{"formula": "Fe2MnPt", "sg": "Fm-3m, no. 225", "xc": "GGA-PBEsol", "remark": "another spin order may be lower", "total magnetization [μB per formula unit]": 8.4}
{"formula": "BaMgPt", "sg": "P4/nmm, no. 129", "xc": "r²SCAN", "total magnetization [μB per formula unit]": 0.00}
{"formula": "KMnS2", "sg": "C2/c, no. 15", "xc": "GGA-PBE", "remark": "other calculations of this phase find no net moment", "total magnetization [μB per formula unit]": 2.0}
{"formula": "Heusler Ni2VSn", "sg": "Fm-3m", "xc": "optB88-vdW", "remark": "in its own antiferromagnetic order", "total magnetization [μB per formula unit]": 0.00}
{"formula": "hexagonal vanadium disilicide", "xc": "GGA-PBE", "total magnetization [μB per formula unit]": 0.00}
{"formula": "inverse Heusler Mn2CoGe", "xc": "GGA-PBEsol", "remark": "doubtful", "total magnetization [μB per formula unit]": 3.00}
{"formula": "MnOsIrGa", "sg": "F-43m, no. 216", "xc": "r²SCAN", "total magnetization [μB per formula unit]": 0.00}
{"formula": "Mo5Si2N4Te6S2", "sg": "P3", "xc": "HSE", "total magnetization [μB per formula unit]": 0.00}
{"formula": "Sc3Co2Zn", "sg": "P4/mmm, no. 123", "xc": "N12", "total magnetization [μB per formula unit]": 0.26}
{"formula": "Mn2TiS6", "sg": "P-3m1, no. 164", "xc": "r2SCAN+rVV10", "remark": "the magnetic order is undecided", "total magnetization [μB per formula unit]": 6.00}